First-principles data

r2SCAN+rVV10 predicts that LiIn<sub>2</sub>PaTe<sub>4</sub> (space group P2/m) has an interband ε<sub>2</sub> at 3 eV of 12 and an interband ε<sub>2</sub> at 5 eV of 10.
r²SCAN predicts that Ti<sub>4</sub>MnAl<sub>3</sub> (space group P4/mmm) has an interband ε<sub>2</sub> at 0.5 eV of 56, an interband ε<sub>2</sub> at 0.75 eV of 41, an interband ε<sub>2</sub> at 1 eV of 38, an interband ε<sub>2</sub> at 1.25 eV of 30, an interband ε<sub>2</sub> at 1.5 eV of 26 and an interband ε<sub>2</sub> at 2 eV of 22.
r²SCAN predicts that CaMg<sub>8</sub>Pd<sub>4</sub> (space group I4/mmm) has an interband ε<sub>2</sub> at 3 eV of 5.2 and an interband ε<sub>2</sub> at 5 eV of 3.5.
r²SCAN predicts that Sc<sub>2</sub>Pd<sub>5</sub>Al (space group Pbam) has an interband ε<sub>2</sub> at 3 eV of 15 and an interband ε<sub>2</sub> at 5 eV of 8.9.
r²SCAN predicts that Ta<sub>3</sub>Ni<sub>4</sub> (space group I4/mmm) has an interband ε<sub>2</sub> at 3 eV of 25 and an interband ε<sub>2</sub> at 5 eV of 12.
r²SCAN predicts that MgTaN<sub>2</sub> (space group P4/mmm) has an interband ε<sub>2</sub> at 3 eV of 3.1 and an interband ε<sub>2</sub> at 5 eV of 6.3.
r²SCAN predicts that Cu3SiSe2S2 (space group C2) has an interband ε<sub>2</sub> at 0.5 eV of 19, an interband ε<sub>2</sub> at 0.75 eV of 7.2, an interband ε<sub>2</sub> at 1 eV of 3.5, an interband ε<sub>2</sub> at 1.25 eV of 1.4, an interband ε<sub>2</sub> at 1.5 eV of 1.1 and an interband ε<sub>2</sub> at 2 eV of 0.42.
r²SCAN gives Ba<sub>6</sub>SrMg<sub>5</sub> (space group Immm) an interband ε<sub>2</sub> at 3 eV of 7.5 and an interband ε<sub>2</sub> at 5 eV of 1.8.